Simulation summary

formula  space group  case  theory  remark  result
LaPdPt₃B  P6/mmm  -  r²SCAN  -  shear modulus of elasticity 68.0 GPa; Young's modulus (Y) 181 GPa; Poisson's ratio ν 0.33; mass per unit volume 13.9 g/cm³; hydrostatic bulk modulus 175 GPa; Ranganathan–Ostoja-Starzewski anisotropy index 0.38
Cu₃NbTe₂Se₂  Cmm2  -  r²SCAN+rVV10  -  max. phonon frequency 314 cm-1; highest zone-centre LO frequency 312 cm-1; average phonon frequency 150 cm-1; first-moment Debye temperature 288 K; largest phonon band gap 57 cm-1; zero-point vibrational energy 27.9 meV atom⁻¹
TiNbSi  P-62m  -  r²SCAN  -  real relative permittivity (n² − k²) at 633 nm -4.4; ε_2 at 633 nm 32
Ba₆PtAgAu₂  R3  -  r²SCAN  -  number of electrons in occupied 5d states per Au atom 9.9; centroid of the occupied Au 5d PDOS (E_F = 0) -4.74 eV
monoclinic ZnWO₄  -  vacancy on the W sublattice (VW)  r²SCAN with HSE06 band edges  further charges may be stable  (2-/-) CTL above the VBM 2.30 eV; (2-/-) CTL below the CBM 2.09 eV
cubic La2O3  Ia-3  N on O's site  r²SCAN with HSE06 band edges  -  PL band width W(300 K) for electron capture by the 0 state 0.59 eV
La₂FePdSi₄  Amm2  -  r²SCAN  -  plasma energy 2.16 eV; RMS Fermi velocity 2.38 ×10⁵ m/s; product of resistivity and mean free path 27.6 ×10⁻¹⁶ Ω m²; plasma frequency along the direction where it is lowest 1.91 eV; ω_p,max 2.43 eV; product of bulk resistivity and mean free path (ρ_0λ) along the optimal axis 24.0 ×10⁻¹⁶ Ω m²
Co2GeTa4Se12  C2/m  -  HSE06  -  computed band gap 0.00 eV